With r²SCAN with hybrid band edges, we obtain for amorphous B2Ge2O7 on 4H-SiC (remark: a learned potential made the glass) a valence band offset (VBO, barrier for holes) of 3.51 eV.